YVOSe2 in C2/m
functional: PBEsol
total spin moment: 2.00 μB per formula unit

Na2EuSiO4 in I-42m
functional: r2SCAN
total spin moment: 7.00 μB per formula unit

Co7Ag3 in Amm2
functional: PBEsol
remark: another spin order may be lower
total spin moment per formula unit: 11.46 μB

Sr8Ga2O in C2/m
functional: r²SCAN+rVV10
remark: the magnetic order is undecided
net magnetic moment: 0.14 μB per formula unit

GdY3Cu2O8 in Amm2
functional: HSE06
remark: doubtful; another spin order may be lower
magnetic moment per formula unit: 7.00 μB

Pb3I2Br4 in P-3m1
functional: r²SCAN+rVV10
total magnetic moment: 0.00 μB/formula unit

KAgSe in P4/nmm
functional: HSE06
magnetic moment: 0.00 μB per formula unit

SrFe2Si2 in I4/mmm
functional: PBE
total magnetic moment: 0.00 μB/formula unit

KBa2GaSe4 in I-42m
functional: r²SCAN+rVV10
magnetic moment per formula unit: 0.00 μB

BaRh2Si2 in P2_1/c
functional: r2SCAN
net magnetic moment per formula unit: 0.00 μB

Co4GaGe3 in R3
functional: r2SCAN
total spin moment per formula unit: 3.00 μB

BaMn2Ge2 in I4/mmm
functional: HISS
remark: other calculations of this phase find no net moment
total magnetic moment per formula unit: 7.96 μB

LaZnAl3 in I4mm
functional: r2SCAN
total spin moment: 0.00 μB/formula unit

B2 LuIr in Pm-3m
functional: vdW-DF2
total spin moment per formula unit: 0.00 μB

Ce6Pt11In14 in C2/m
functional: r2SCAN
net moment: 5.85 μB per formula unit

EuPd3B in Pm-3m
functional: PBEsol
remark: other calculations of this phase find no net moment
net magnetic moment: 6.69 μB per formula unit

Be2ThB2O7 in Pnma
functional: r2SCAN
net moment: 0.00 μB per formula unit

MnGa2PO8 in Cmmm
functional: r2SCAN
remark: another spin order may be lower
magnetic moment per formula unit: 2.15 μB

RbLi4AsI2 in P4/mmm
functional: r²SCAN+rVV10
total magnetic moment per formula unit: 0.00 μB

Cs2LaF5 in Cmcm
functional: PBE0
magnetic moment: 0.00 μB/formula unit

Y7AlSi8O28 in C2
functional: PBE0
total spin moment: 0.00 μB/formula unit

PdCrO2 in C2/m
functional: LDA
magnetic moment per formula unit: 0.00 μB

CoPt2Ni in P-1
functional: HSE06
remark: another spin order may be lower
total spin moment per formula unit: 3.45 μB

WVTe4 in P-6m2
functional: PBEsol
remark: another spin order may be lower
net magnetic moment per formula unit: 0.94 μB

Gd12Co4Cu3 in Immm
functional: r2SCAN
total spin moment: 88.32 μB/formula unit

YMn2B2 in I4/mmm
functional: HSE06
remark: other calculations of this phase find no net moment
total spin moment: 4.7 μB/formula unit

Mn5Al in P4/mmm
functional: LDA
remark: doubtful; other calculations of this phase find no net moment
net magnetic moment: 2.09 μB/formula unit

B2 CoAl in Pm-3m
functional: LAK
remark: in its own antiferromagnetic order
net magnetic moment: 0.00 μB per formula unit

thiogallate-type CdAl2Se4
functional: r2SCAN
total spin moment: 0.00 μB per formula unit

CeNiRh2B in P4mm
functional: r2SCAN
total magnetic moment: 0.00 μB/formula unit

Bi(HSeO3)(SeO3) in Cmc21
functional: r²SCAN+D4
magnetic moment: 0.00 μB per formula unit

MnNi6In in P-6m2
functional: r2SCAN
magnetic moment per formula unit: 6.87 μB